With r²SCAN, we obtain for interstitial Co in Co7NiSi16 (space group Fm-3m) an Eb of one added Co atom of 0.37 eV, a relaxation volume of one Co interstitial of 3.3 Å³ and a change in total magnetic moment of the cell on adding one Co atom of 0.00 μB.